Computed values

Q: What does GGA-PBEsol give for MgGeP2 in I-42d?
A: The lowest optical phonon at the zone centre (negative if imaginary) is 99.56 cm⁻¹, the mean linear thermal expansion coefficient at 300 K is 3.017 10⁻⁶/K, the mean Grüneisen parameter at 300 K is 0.372, the heat capacity at constant pressure at 300 K is 87.32 J/(mol K) and the entropy at 298.15 K is 105.44 J/(mol K).

Task: estimate the PET-OMAD-S (machine-learned potential) result for Sc4YN5 in I4/m, tetragonal.
Answer: lowest optical phonon at the zone centre (negative if imaginary) 208.7 cm⁻¹, mean linear thermal expansion coefficient at 300 K 7.897 10⁻⁶/K, thermal expansion coefficient across the c axis at 300 K 7.794 10⁻⁶/K, thermal expansion coefficient along the c axis at 300 K 8.102 10⁻⁶/K, mean Grüneisen parameter at 300 K 1.658 and heat capacity at constant pressure at 300 K 195.7 J/(mol K)

Q: What does r2SCAN meta-GGA give for ordered Sn0.25Si0.75O2 in C2/m, monoclinic?
A: The lowest optical phonon at the zone centre (negative if imaginary) is 183.8 cm⁻¹, the mean linear thermal expansion coefficient at 300 K is 4.414 10⁻⁶/K, the mean Grüneisen parameter at 300 K is 1.270, the heat capacity at constant pressure at 300 K is 45.90 J/(mol K) and the entropy at 298.15 K is 31.59 J/(mol K).

Q: What does GGA-PBEsol give for In2Ga2AlP5 in I-4m2?
A: The lowest optical phonon at the zone centre (negative if imaginary) is 57.09 cm⁻¹, the mean linear thermal expansion coefficient at 300 K is 3.675 10⁻⁶/K, the mean Grüneisen parameter at 300 K is 0.518, the heat capacity at constant pressure at 300 K is 219.8 J/(mol K) and the entropy at 298.15 K is 285.0 J/(mol K).

Task: estimate the GGA-PBEsol result for ordered AlAs0.5Sb0.5 in P3m1, trigonal.
Answer: lowest optical phonon at the zone centre (negative if imaginary) 51.97 cm⁻¹, mean linear thermal expansion coefficient at 300 K 3.558 10⁻⁶/K, thermal expansion coefficient across the c axis at 300 K 3.922 10⁻⁶/K, thermal expansion coefficient along the c axis at 300 K 2.830 10⁻⁶/K, mean Grüneisen parameter at 300 K 0.450 and heat capacity at constant pressure at 300 K 45.08 J/(mol K)

Q: What does GGA-PBEsol give for AgCuO2 in Pmmm?
A: The lowest optical phonon at the zone centre (negative if imaginary) is 112.2 cm⁻¹, the mean linear thermal expansion coefficient at 300 K is 4.941 10⁻⁶/K, the mean Grüneisen parameter at 300 K is 0.662, the heat capacity at constant pressure at 300 K is 84.92 J/(mol K) and the entropy at 298.15 K is 101.24 J/(mol K).

Task: estimate the GGA-PBEsol result for Ba2GaVO6 in Fm-3m, cubic.
Answer: lowest optical phonon at the zone centre (negative if imaginary) 134.8 cm⁻¹, mean electronic relative permittivity 6.492, mean linear thermal expansion coefficient at 300 K 14.50 10⁻⁶/K, mean Grüneisen parameter at 300 K 2.622, heat capacity at constant pressure at 300 K 211.9 J/(mol K) and entropy at 298.15 K 219.7 J/(mol K)

Q: What does GGA-PBEsol give for V6PtSi in Pm-3, cubic?
A: The lowest optical phonon at the zone centre (negative if imaginary) is 152.6 cm⁻¹, the mean linear thermal expansion coefficient at 300 K is 7.472 10⁻⁶/K, the mean Grüneisen parameter at 300 K is 1.745, the heat capacity at constant pressure at 300 K is 183.92 J/(mol K) and the entropy at 298.15 K is 216.48 J/(mol K).

Task: estimate the r2SCAN meta-GGA result for TiSe in P-6m2.
Answer: lowest optical phonon at the zone centre (negative if imaginary) 254.3 cm⁻¹, mean linear thermal expansion coefficient at 300 K 9.668 10⁻⁶/K, thermal expansion coefficient across the c axis at 300 K 10.04 10⁻⁶/K, thermal expansion coefficient along the c axis at 300 K 8.914 10⁻⁶/K, mean Grüneisen parameter at 300 K 1.583 and heat capacity at constant pressure at 300 K 46.46 J/(mol K)

Task: estimate the GGA-PBEsol result for NbVMo2 in P4/mmm, tetragonal.
Answer: lowest optical phonon at the zone centre (negative if imaginary) 192.0 cm⁻¹, mean linear thermal expansion coefficient at 300 K 5.914 10⁻⁶/K, thermal expansion coefficient across the c axis at 300 K 5.692 10⁻⁶/K, thermal expansion coefficient along the c axis at 300 K 6.359 10⁻⁶/K, mean Grüneisen parameter at 300 K 1.632 and heat capacity at constant pressure at 300 K 94.64 J/(mol K)

Q: What does r2SCAN meta-GGA give for TaWCr2 in Fm-3m?
A: The lowest optical phonon at the zone centre (negative if imaginary) is 174.6 cm⁻¹, the mean linear thermal expansion coefficient at 300 K is 5.451 10⁻⁶/K, the mean Grüneisen parameter at 300 K is 1.619, the heat capacity at constant pressure at 300 K is 93.28 J/(mol K) and the entropy at 298.15 K is 111.36 J/(mol K).

Q: What does GGA-PBEsol give for vanadium(II) sulfide (VS) in P-6m2, hexagonal?
A: The lowest optical phonon at the zone centre (negative if imaginary) is 407.3 cm⁻¹, the mean linear thermal expansion coefficient at 300 K is 7.998 10⁻⁶/K, the thermal expansion coefficient across the c axis at 300 K is 7.822 10⁻⁶/K, the thermal expansion coefficient along the c axis at 300 K is 8.350 10⁻⁶/K, the mean Grüneisen parameter at 300 K is 1.607 and the heat capacity at constant pressure at 300 K is 42.98 J/(mol K).